We ran DFT (PBEsol) on CoZrP2 (P4/nmm) and found that its unit cell volume (Z = 2) is 111.5 Å³ and its volume per atom is 13.94 Å³. We ran DFT (r2SCAN) on SrEuCo4As4 (#65) and found that its conventional cell volume is 351.6 Å³ and its number of formula units Z is 2. We ran DFT (r2SCAN) on RePdPt7Pb (I4/mmm) and found that its cell volume V is 634.0 Å³ and its number of atoms in the cell is 40. We ran hybrid DFT (HSE06) on Ba2LaTaO6 (R-3) and found that its cell volume V (hexagonal axes) is 482.3 Å³ and its number of atoms in the cell is 30. When CdI2-type MgBr2 is calculated with PET-OMAD-S+D3(BJ) (machine-learned potential), the cell volume V is 74.07 Å³ and the number of formula units Z is 1. When TaVN2 (#44) is calculated with MACE-MPA-0 (machine-learned potential), the unit cell volume is 158.7 Å³, the number of atoms in the cell is 16 and the volume per atom is 9.917 Å³. We ran PET-OMat-S (machine-learned potential) on Ir2Rh4Al3Ga3 (#47) and found that its unit cell volume is 166.0 Å³, its number of formula units Z is 1 and its volume per atom is 13.83 Å³. We ran DFT (r2SCAN) on Ir2Zn2B (#38) and found that its unit cell volume is 124.5 Å³ and its number of atoms in the cell is 10. When Rb2SO2F4 (I4/mmm) is calculated with CAM-B3LYP, the unit-cell volume is 302.5 Å³ and the number of atoms in the cell is 18. We ran DFT (r2SCAN) on CsH3P2O6 (P-1) and found that its unit cell volume (Z = 2) is 343.7 Å³ and its volume per atom is 14.32 Å³. When Y6GeTe5 (#12) is calculated with r2SCAN+rVV10, the unit cell volume is 684.0 Å³ and the number of atoms in the cell is 24. When Pt3PdGe4 (#6) is calculated with DFT (r2SCAN), the conventional cell volume (8 atoms) is 130.9 Å³.